## K₂BiPuSe₄ (#10)
r2SCAN+rVV10 results
electrons per atom (filled shells, K 3p): 6.0
band centre from the valence band top (filled shells, K 3p): -14.03 eV
electrons per atom (filled shells, Bi 6s): 2.0
band centre from the valence band top (filled shells, Bi 6s): -10.49 eV
electrons per atom (filled shells, Bi 6p): 2.2
electrons per atom (filled shells, Pu 6d): 2.0

## Ti₄GaSiC₂ (#187)
r2SCAN results
electrons per atom (filled shells, Ti 3d): 2.8
band centre from the Fermi level (filled shells, Ti 3d): -2.50 eV
electrons per atom (filled shells, Ga 4s): 1.2
band centre from the Fermi level (filled shells, Ga 4s): -5.94 eV
electrons per atom (filled shells, Ga 4p): 2.3
band centre from the Fermi level (filled shells, Ga 4p): -2.57 eV

## Au₉InSn₂ (#2)
r2SCAN results
electrons per atom (filled shells, Sn 5s): 1.6
band centre from the Fermi level (filled shells, Sn 5s): -7.29 eV
electrons per atom (filled shells, Sn 5p): 2.7
band centre from the Fermi level (filled shells, Sn 5p): -3.79 eV

## SbTeCl (#156)
r2SCAN+rVV10 results
electrons per atom (filled shells, Sb 5s): 2.0
band centre from the valence band top (filled shells, Sb 5s): -8.28 eV
electrons per atom (filled shells, Sb 5p): 2.5
electrons per atom (filled shells, Te 5s): 1.9
band centre from the valence band top (filled shells, Te 5s): -10.82 eV
electrons per atom (filled shells, Te 5p): 4.1

## Ca3TaO6 (R-3)
r2SCAN results
electrons per atom (filled shells, Ta 5d): 2.3
band centre from the Fermi level (filled shells, Ta 5d): -3.05 eV
electrons per atom (filled shells, O 2p): 5.1
band centre from the Fermi level (filled shells, O 2p): -1.57 eV

## La₃Pd₂PtSn₃ (#189)
r2SCAN results
electrons per atom (filled shells, La 5d): 2.1
band centre from the Fermi level (filled shells, La 5d): -2.62 eV
electrons per atom (filled shells, La 4f): 0.2
band centre from the Fermi level (filled shells, La 4f): -2.16 eV
electrons per atom (filled shells, Pd 4d): 9.2
band centre from the Fermi level (filled shells, Pd 4d): -3.55 eV

## CoNi₂Be₃ (#65)
r2SCAN results
electrons per atom (filled shells, Co 3d): 7.9
band centre from the Fermi level (filled shells, Co 3d): -1.67 eV
electrons per atom (filled shells, Ni 3d): 8.8
band centre from the Fermi level (filled shells, Ni 3d): -2.30 eV

## AcAlF₆ (#166)
r2SCAN results
electrons per atom (filled shells, Al 3p): 0.5
band centre from the valence band top (filled shells, Al 3p): -3.39 eV
electrons per atom (filled shells, Ac 6d): 0.8
band centre from the valence band top (filled shells, Ac 6d): -2.80 eV
electrons per atom (filled shells, Ac 5f): 0.3
band centre from the valence band top (filled shells, Ac 5f): -2.42 eV

## Ba₈BiAs₃I₄ (#166)
r2SCAN+rVV10 results
electrons per atom (filled shells, Ba 5p): 6.0
band centre from the valence band top (filled shells, Ba 5p): -13.16 eV
electrons per atom (filled shells, Bi 6s): 1.8
band centre from the valence band top (filled shells, Bi 6s): -8.86 eV
electrons per atom (filled shells, Bi 6p): 5.0
band centre from the valence band top (filled shells, Bi 6p): -0.34 eV

## LaBiOTe₂ (#129)
r2SCAN+rVV10 results
electrons per atom (filled shells, La 5d): 1.3
band centre from the valence band top (filled shells, La 5d): -3.06 eV
electrons per atom (filled shells, La 4f): 0.2
band centre from the valence band top (filled shells, La 4f): -2.28 eV
electrons per atom (filled shells, Bi 6s): 1.9
band centre from the valence band top (filled shells, Bi 6s): -10.79 eV

## Sr₂Zn₂Sn₃ (#63)
r2SCAN results
electrons per atom (filled shells, Zn 3d): 10
band centre from the Fermi level (filled shells, Zn 3d): -7.82 eV
electrons per atom (filled shells, Sn 5s): 1.6
band centre from the Fermi level (filled shells, Sn 5s): -7.61 eV
electrons per atom (filled shells, Sn 5p): 3.6
band centre from the Fermi level (filled shells, Sn 5p): -2.52 eV

## MnCuAl₂ (#123)
r2SCAN results
electrons per atom (filled shells, Mn 3d): 5.9
band centre from the Fermi level (filled shells, Mn 3d): -2.50 eV
electrons per atom (filled shells, Cu 3d): 9.7
band centre from the Fermi level (filled shells, Cu 3d): -3.85 eV
electrons per atom (filled shells, Al 3p): 2.5
band centre from the Fermi level (filled shells, Al 3p): -4.10 eV

## Y₃AlSi₃ (#63)
r2SCAN results
electrons per atom (filled shells, Y 4d): 2.2
band centre from the Fermi level (filled shells, Y 4d): -2.07 eV
electrons per atom (filled shells, Al 3p): 2.2
band centre from the Fermi level (filled shells, Al 3p): -3.36 eV
electrons per atom (filled shells, Si 3p): 3.0
band centre from the Fermi level (filled shells, Si 3p): -3.00 eV

## PdAu₁₄Sn (#38)
r2SCAN results
electrons per atom (filled shells, Sn 5p): 2.8
band centre from the Fermi level (filled shells, Sn 5p): -4.46 eV

## C₂₀H₁₈CoN₆O₁₀ (#2)
r2SCAN+rVV10 results
electrons per atom (filled shells, N 2p): 3.5
band centre from the valence band top (filled shells, N 2p): -5.64 eV
electrons per atom (filled shells, H 1s): 0.6
band centre from the valence band top (filled shells, H 1s): -7.68 eV

## BaSmCuO₂(BO₃) (#100)
r2SCAN+U results
electrons per atom (filled shells, B 2p): 1.0
band centre from the valence band top (filled shells, B 2p): -4.81 eV
electrons per atom (filled shells, O 2p): 5.1
band centre from the valence band top (filled shells, O 2p): -2.85 eV

## Pb₂VF₈ (#12)
r2SCAN+U results
electrons per atom (filled shells, F 2p): 5.6
band centre from the valence band top (filled shells, F 2p): -3.77 eV

## BaEuAg2S2F2 (P4mm)
r2SCAN results
electrons per atom (filled shells, Ag 4d): 9.8
band centre from the Fermi level (filled shells, Ag 4d): -5.45 eV
electrons per atom (filled shells, Ba 5p): 5.9
band centre from the Fermi level (filled shells, Ba 5p): -14.12 eV
electrons per atom (filled shells, Eu 5d): 0.8
band centre from the Fermi level (filled shells, Eu 5d): -5.69 eV

## infinite-layer CaCuO₂
r2SCAN+U results
electrons per atom (filled shells, Cu 3d): 9.2
band centre from the valence band top (filled shells, Cu 3d): -4.10 eV
electrons per atom (filled shells, O 2p): 5.3
band centre from the valence band top (filled shells, O 2p): -2.64 eV

## Ag₂Ga₆Al (#146)
r2SCAN results
electrons per atom (filled shells, Al 3p): 2.0
band centre from the Fermi level (filled shells, Al 3p): -4.29 eV

## La2Y4Ge3O2 (I4/mmm)
r2SCAN results
electrons per atom (filled shells, La 5d): 1.9
band centre from the Fermi level (filled shells, La 5d): -1.92 eV
electrons per atom (filled shells, La 4f): 0.1
band centre from the Fermi level (filled shells, La 4f): -1.61 eV
electrons per atom (filled shells, Y 4d): 1.8
band centre from the Fermi level (filled shells, Y 4d): -3.11 eV

## Sr₆Rh₂NI₃ (#12)
r2SCAN+rVV10 results
electrons per atom (filled shells, Rh 4d): 9.2
band centre from the valence band top (filled shells, Rh 4d): -0.73 eV
electrons per atom (filled shells, N 2p): 4.8
band centre from the valence band top (filled shells, N 2p): -1.24 eV
electrons per atom (filled shells, I 5p): 5.7
band centre from the valence band top (filled shells, I 5p): -4.02 eV

## NaTaSiO₅ (#15)
r2SCAN results
electrons per atom (filled shells, Ta 5d): 2.3
band centre from the valence band top (filled shells, Ta 5d): -3.62 eV
electrons per atom (filled shells, Si 3p): 0.9
band centre from the valence band top (filled shells, Si 3p): -3.94 eV
electrons per atom (filled shells, O 2p): 5.1
band centre from the valence band top (filled shells, O 2p): -2.22 eV

## U₂Np₃O₁₀ (#2)
r2SCAN+U results
electrons per atom (filled shells, Np 5f): 3.7
band centre from the valence band top (filled shells, Np 5f): -1.86 eV
electrons per atom (filled shells, O 2p): 4.7
band centre from the valence band top (filled shells, O 2p): -4.19 eV

## K₂(OH)Br (#11)
r2SCAN results
electrons per atom (filled shells, Br 4p): 5.7
band centre from the valence band top (filled shells, Br 4p): -1.25 eV

## Ni₆CuGa₅ (#65)
r2SCAN results
electrons per atom (filled shells, Ni 3d): 8.9
band centre from the Fermi level (filled shells, Ni 3d): -2.10 eV
electrons per atom (filled shells, Cu 3d): 9.7
band centre from the Fermi level (filled shells, Cu 3d): -3.07 eV
electrons per atom (filled shells, Ga 4s): 1.1
band centre from the Fermi level (filled shells, Ga 4s): -7.77 eV

## Gd₂RuB₆ (#55)
r2SCAN results
electrons per atom (filled shells, Gd 5d): 2.0
band centre from the Fermi level (filled shells, Gd 5d): -3.97 eV
electrons per atom (filled shells, Gd 4f): 7.1
band centre from the Fermi level (filled shells, Gd 4f): -4.43 eV
electrons per atom (filled shells, Ru 4d): 7.0
band centre from the Fermi level (filled shells, Ru 4d): -3.21 eV

## CoCrPaO₆ (#2)
r2SCAN+U results
electrons per atom (filled shells, Co 3d): 7.1
band centre from the valence band top (filled shells, Co 3d): -2.82 eV
electrons per atom (filled shells, Cr 3d): 3.9
band centre from the valence band top (filled shells, Cr 3d): -4.22 eV
electrons per atom (filled shells, Pa 6d): 1.5
band centre from the valence band top (filled shells, Pa 6d): -4.24 eV

## Ba₂RhCu₂ (#166)
r2SCAN+rVV10 results
electrons per atom (filled shells, Ba 5p): 6.0
band centre from the Fermi level (filled shells, Ba 5p): -14.40 eV
electrons per atom (filled shells, Rh 4d): 8.8
band centre from the Fermi level (filled shells, Rh 4d): -2.11 eV
electrons per atom (filled shells, Cu 3d): 9.8
band centre from the Fermi level (filled shells, Cu 3d): -3.19 eV

## Au4Ga2Bi3 (C2/m)
r2SCAN results
electrons per atom (filled shells, Au 5d): 9.6
band centre from the Fermi level (filled shells, Au 5d): -4.84 eV
electrons per atom (filled shells, Ga 4s): 1.3
band centre from the Fermi level (filled shells, Ga 4s): -6.38 eV
electrons per atom (filled shells, Ga 4p): 2.1
band centre from the Fermi level (filled shells, Ga 4p): -3.95 eV

## Cs₂KU₂O₇ (#63)
r2SCAN+U results
electrons per atom (filled shells, U 5f): 2.5
band centre from the valence band top (filled shells, U 5f): -2.20 eV
electrons per atom (filled shells, O 2p): 4.7
band centre from the valence band top (filled shells, O 2p): -2.79 eV

## In2AlF5 (Cmcm)
r2SCAN+rVV10 results
electrons per atom (filled shells, F 2p): 5.6
band centre from the valence band top (filled shells, F 2p): -4.90 eV